Simulation summary

r2SCAN meta-GGA predicts that trigonal Ta$_5$Au$_4$C$_3$ (space group #164) has a unit cell volume (Z = 1) of 177.5 Å³.